First-principles data

According to r²SCAN+rVV10, non-crystalline Si–O–N (35.2 at.% Si, 53.8 at.% O and 11 at.% N) (remark: a learned potential made the glass; the cells have voids) has a harmonic heat capacity (500 K) of 0.967 J/(g K) and a harmonic heat capacity (600 K) of 1.03 J/(g K).

According to r²SCAN+rVV10, non-crystalline Nb–Zr–O (15.4 at.% Nb, 15.4 at.% Zr and 69.2 at.% O) (remark: a learned potential made the glass) has a harmonic heat capacity (500 K) of 0.561 J/(g K) and a harmonic heat capacity (600 K) of 0.581 J/(g K).